DFT results

DFT (r2SCAN) gives La$_{4}$FeOS$_{6}$ (space group Cm) an occupation n_2p per O atom of 4.7, an O 2p-band center vs. VBM (occupied states) of -4.04 eV, an occupation n_3p per S atom of 4.7 and a S 3p-band center vs. VBM (occupied states) of -2.68 eV.
DFT (r2SCAN) gives Mg2AuGa (space group Fm-3m) an occupation n_5d per Au atom of 9.8, a normalized first moment of the occupied Au 5d projected density of states about E$_{F}$ of -5.16 eV, an occupation n_4s per Ga atom of 1.7, a normalized first moment of the occupied Ga 4s projected density of states about E$_{F}$ of -6.37 eV, an occupation n_4p per Ga atom of 3.3 and a normalized first moment of the occupied Ga 4p projected density of states about E$_{F}$ of -2.99 eV.